First-principles data

compound; space group; functional; dominant Raman mode frequency [1/cm]; % of total integrated Raman intensity in the dominant peak; Raman scattering efficiency S of the strongest mode [×10⁻⁹ per cm per sr]; total Raman efficiency S_tot [×10⁻⁹ per cm per sr]; Tr(ε_∞)/3
ordered W₀.₅Mo₀.₅Te₂; Cmm2; r2SCAN+rVV10 and r2SCAN; 181; 81; 5600; 6900; 14.33